{"formula": "CuSe2(010) [Pnnm] deposited on Ba3SiO5(112) [I4/mcm]", "xc": "r2SCAN+rVV10", "remark": "this method failed a lab check: work of separation", "W_sep [J/m2]": 0.48}
{"formula": "Pd(100) [Fm-3m] deposited on AcCl3(10-11) [P6_3/m]", "xc": "r2SCAN+rVV10", "remark": "this method failed a lab check: work of separation", "W_sep [J/m2]": 0.80}
{"formula": "PtSi(101) [Pnma] deposited on PrBr3(10-10) [P6_3/m]", "xc": "r2SCAN+rVV10", "remark": "this method failed a lab check: work of separation", "W_sep [J/m2]": 0.40}
{"formula": "NiAl(110) on B-terminated MgB2(0001)", "xc": "r2SCAN+rVV10", "W_sep [J/m2]": 3.99, "work of adhesion (limited to the metal's work of cohesion) [J/m2]": 3.99, "contact angle (CA) [°]": 4, "film–substrate separation [Å]": 1.76}
{"formula": "Li2CN2(100) [I4/mmm] deposited on Ge2Sb2Te5(0001) [P-3m1]", "xc": "r2SCAN+rVV10", "W_sep [J/m2]": 0.245, "d_min (film–substrate) [Å]": 3.10, "potential step due to the interface dipole [eV]": -0.305}
{"formula": "Al(001) on HfSi2(101)", "xc": "r2SCAN+rVV10", "W_sep [J/m2]": 2.07, "work of adhesion (limited to the metal's work of cohesion) [J/m2]": 2.07, "contact angle (CA) [°]": 43, "film–substrate separation [Å]": 1.75}
{"formula": "LaMg3(110) [Fm-3m] deposited on BaMoO4(112) [I4_1/a]", "xc": "r2SCAN+rVV10", "remark": "this method failed a lab check: work of separation", "W_sep [J/m2]": 1.07}
{"formula": "Ta2C(10-10) [P-3m1] deposited on Cu(100) [Fm-3m], coincidence cell 2", "xc": "r2SCAN+rVV10", "W_sep [J/m2]": 4.21, "d_min (film–substrate) [Å]": 2.48, "contact potential difference (CPD) [eV]": -0.303}